Computed values

r2SCAN+DMFT at 600 K run on NiAsO3 (P1, No. 1) finished: DMFT fractional weight of one magnetic ion species in the states at the poorer gap edge = 40 %
r²SCAN run on Er4Pt9Al24 (P-1, No. 2) (remark: metallic, and in good metals electrons carry most of the heat) finished: B/G = 1.57, longitudinal speed of sound = 5.55 km s⁻¹, transverse sound velocity = 3.25 km s⁻¹, mean sound velocity v_m = 3.61 km s⁻¹, Debye temperature T_D = 419 K, amorphous limit of the lattice thermal conductivity = 1.0 W/(m K)
PET-OMat-S (machine-learned potential) run on AgCo4 (I4/m, No. 87), biaxial ε_∥ = +1.5%, (001) plane finished: cell volume per atom = 12.4 Å^3/atom
r²SCAN run on GaV3O9 (C2/c, No. 15) finished: average partial charge on gallium by Bader partitioning = 2.11 e, average partial charge on vanadium by Bader partitioning = 2.31 e, average partial charge on oxygen by Bader partitioning = -1.01 e
HSE run on Y2Ag2Se3S (Cm, No. 8) finished: computed VBM–CBM gap = 2.69 eV
r²SCAN run on Bi2S2Se (Immm) finished: ρ = 6.179 g/cc, mean NN distance = 2.828 Å, cell parameter a = 4.106 Å, unit-cell parameter b = 5.560 Å, c-axis length = 13.21 Å, avg. NN distance at the Bi site (6 neighbors) = 2.854 Å
r²SCAN run on alpha-aluminium fluoride finished: thermal pressure coefficient along the a axis at 300 K = 2.0 MPa/K, thermal pressure coefficient along the b axis at 300 K = 2.0 MPa/K, thermal pressure coefficient along the c axis at 300 K = 2.2 MPa/K
HSE run on tin disulfide (R-3m, No. 166), Sn 3d5/2 level finished: E_B measured from E_VBM = 482.01 eV
r²SCAN run on Cs2TiH4F10 (P2_1/c, No. 14) finished: average partial charge on cesium by Bader partitioning = 0.95 e, average partial charge on titanium by Bader partitioning = 2.55 e, average partial charge on hydrogen by Bader partitioning = 0.75 e, average partial charge on fluorine by Bader partitioning = -0.75 e
r²SCAN run on La3N2Cl (P63/mmc) finished: lanthanum 5d density of states at the Fermi energy per eV per lanthanum atom = 0.60, lanthanum 4f density of states at the Fermi energy per eV per lanthanum atom = 0.14, nitrogen 2p density of states at the Fermi energy per eV per nitrogen atom = 0.061, chlorine 3p density of states at the Fermi energy per eV per chlorine atom = 0.026
r²SCAN run on Ca5Rh19P12 (P-62m, No. 189) finished: 400–700 nm absorption cross section per volume of a sphere in water in the small-particle limit = 14 μm²/μm³, 700–1350 nm absorption cross section per volume of a sphere in water in the small-particle limit = 4.8 μm²/μm³
r²SCAN run on Ba5In2Sn5 (C2/m, No. 12) finished: resistivity–mean free path product along the worst axis = 155 ×10⁻¹⁶ Ω m²